r2SCAN gives La₄Zn₂InAl (R3̄m) an In quadrupolar coupling constant CQ (absolute value) of 15.6 MHz, a maximum indium nuclear quadrupole resonance (NQR) frequency of 2.60 MHz, an electric field gradient (EFG) Vzz at aluminum nuclei of -0.11 ×10²¹ V/m², an EFG asymmetry parameter η at the Al site of 0.00, an Al quadrupolar coupling constant CQ (absolute value) of 0.374 MHz and a maximum aluminum nuclear quadrupole resonance (NQR) frequency of 0.112 MHz.